Within DFT-r2SCAN, AuCu2Sr2 in C2/m is found to have a product of resistivity and electron mean free path along the least favourable axis of 27.0 ×10⁻¹⁶ Ω m².
Ir8Ca4P7 in P21/m was studied in DFT-r2SCAN, where its product of resistivity and electron mean free path along the least favourable axis equals 70.7 ×10⁻¹⁶ Ω m².
Within DFT-r2SCAN, CuRh2Ca2 in Immm is found to have a product of resistivity and electron mean free path along the least favourable axis of 49.7 ×10⁻¹⁶ Ω m².
Zn17MgLa in R3m was studied in DFT-r2SCAN, where its product of resistivity and electron mean free path along the least favourable axis equals 25.8 ×10⁻¹⁶ Ω m².
CuTiZr2 in P4/mmm was studied in DFT-r2SCAN, where its product of resistivity and electron mean free path along the least favourable axis equals 26.4 ×10⁻¹⁶ Ω m².
Sn3S4 in R-3m was studied in r²SCAN+rVV10, where its product of resistivity and electron mean free path along the least favourable axis equals 90.5 ×10⁻¹⁶ Ω m².
Within r²SCAN+rVV10, V2MnAg2Te6 in C2/m is found to have a product of resistivity and electron mean free path along the least favourable axis of 102 ×10⁻¹⁶ Ω m² and a transport spin polarization P_t of -26 %.
Within DFT-r2SCAN, Zr2Hf2C3 in C2/m is found to have a product of resistivity and electron mean free path along the least favourable axis of 33.2 ×10⁻¹⁶ Ω m².
Ag2YLaAs4 in P4mm was studied in DFT-r2SCAN, where its product of resistivity and electron mean free path along the least favourable axis equals 610 ×10⁻¹⁶ Ω m².
Within DFT-r2SCAN, RuSc2P in Amm2 is found to have a product of resistivity and electron mean free path along the least favourable axis of 28.5 ×10⁻¹⁶ Ω m².
IrRhLa2Ge2 in Pmc21 was studied in DFT-r2SCAN, where its product of resistivity and electron mean free path along the least favourable axis equals 26.1 ×10⁻¹⁶ Ω m².
InLa in Pmma was studied in DFT-r2SCAN, where its product of resistivity and electron mean free path along the least favourable axis equals 52.1 ×10⁻¹⁶ Ω m².
SmLiGe2 in Pnma was studied in DFT-r2SCAN, where its product of resistivity and electron mean free path along the least favourable axis equals 44.1 ×10⁻¹⁶ Ω m².
Ru4WV5 in P4/mmm was studied in DFT-r2SCAN, where its product of resistivity and electron mean free path along the least favourable axis equals 12.3 ×10⁻¹⁶ Ω m² and its transport spin polarization P_t equals 29 %.
Within DFT-r2SCAN, GaInAg4 in C2/m is found to have a product of resistivity and electron mean free path along the least favourable axis of 12.1 ×10⁻¹⁶ Ω m².
Within DFT-r2SCAN, Ga3V2Ti4 in C2/m is found to have a product of resistivity and electron mean free path along the least favourable axis of 44.7 ×10⁻¹⁶ Ω m².